DFT results

Within LDA, Cs2KMoBrF5 in #107 (ε_biax = +3% in the (001) plane) is found to have a net magnetic moment μ of 0.3 μB per atom.